hexagonal Ba3NP (P63/mmc, no. 194) | r2SCAN | cell volume V 295.6 Å³ | number of formula units Z 2
tetragonal SnSi2Ge3 (I-4m2, no. 119) | SevenNet-l3i5 (machine-learned potential) | cell volume V (12 atoms) 290.0 Å³
hexagonal manganese sulfide (P63mc, no. 186) | MACE-MPA-0 (machine-learned potential) (remark: not the ground state) | cell volume V (4 atoms) 92.11 Å³
orthorhombic Al2MgCo4Mn (Pmmm, no. 47) | HSE06 (remark: doubtful: the cell isn't fully relaxed) | cell volume V (Z = 1) 110.8 Å³